Ni4 Pt8 Ta1 V3 (space group I222) by r²SCAN+rVV10 (remark: doubtful: it includes the strain energy of another functional's geometry) → enthalpy of mixing ΔH_mix from the I-4m2 end members TaPt2Ni and VPt2Ni -0.539 meV atom⁻¹